DFT results

| formula | space group | case | functional | Zn solution enthalpy [eV] | solution energy of Zn at the solubility limit [eV] | Zn solute misfit volume ΔV [Å^3] |
|---|---|---|---|---|---|---|
| Co4Ir3 | Immm | dilute Zn solute | r2SCAN meta-GGA | -0.33 | 0.15 | 1.7 |